Formula, Symmetry, Case, Functional, Remark, Result
WSeS, P-6m2, "Se on W's site, site 1d at 1/3 2/3 0.5", DD-RSH-CAM, -, transition level above valence band (+1/0) 0.26 eV; transition level below conduction band (+1/0) 0.99 eV; transition level above valence band (0/-1) 1.10 eV; transition level below conduction band (0/-1) 0.15 eV
amorphous AlN, -, "interstitial C, mean over sites", DFT-r2SCAN, the same calculation in HSE06 failed its lab check in oxides; a learned potential made the glass, transition level above valence band (+2/0) 1.24 eV; transition level above valence band (0/-2) 1.85 eV; transition level above valence band (0/-3) 2.19 eV
monoclinic Ga2O3, -, Al-vacancy pair (AlGa–VO), PBE0, Al_Ga–v_O(+2) has rearranged away from the named sites, transition level above valence band (+2/0) 3.22 eV
tetragonal Zr3SiO8, "I-42m, #121", Al-for-Si substitution (AlSi), DD-RSH-CAM, -, transition level above valence band (+1/-1) 1.57 eV; transition level below conduction band (+1/-1) 5.18 eV
monoclinic AlNbO4, -, W-for-Nb substitution (WNb), DFT-HSE06, further charges may be stable, transition level above valence band (+1/0) 3.96 eV; transition level below conduction band (+1/0) 1.15 eV
Mg2B24C, P-4n2, "B vacancy, site 8i at 0.08 0.33 0.6", r²SCAN with HSE06 band edges, -, transition level above valence band (-1/-2) 1.94 eV; transition level below conduction band (-1/-2) 1.45 eV; transition level above valence band (-2/-3) 3.30 eV; transition level below conduction band (-2/-3) 0.09 eV
monoclinic SrSn3S4, "Pm, #6", Li-for-Sr substitution (LiSr), DD-RSH-CAM, -, transition level above valence band (0/-1) 0.00 eV; transition level below conduction band (0/-1) 1.03 eV
tetragonal CuGa2AsS2, "I-4m2, #119", Ga on the Cu site (GaCu), DFT-HSE06, -, transition level above valence band (+2/+1) 1.10 eV; transition level below conduction band (+2/+1) 0.07 eV; transition level above valence band (+1/0) 1.15 eV; transition level below conduction band (+1/0) 0.02 eV